Simulation summary

[r2SCAN + SOC] triclinic AlMnO3 (P-1, No. 2): orbital moments (spins along [−0.81 1 −0.47], Mn) = -0.022 μB
[r2SCAN + SOC] orthorhombic CCo2SiY2 (Immm, No. 71): orbital moments (spins along [210], Co) = 0.034 μB